Simulation summary

Within r2SCAN, La₃Ni₄Ga₄ (I4̄3m) is found to have a conventional cell volume (Z = 2) of 416.7 Å³ and a volume per atom of 18.94 Å³.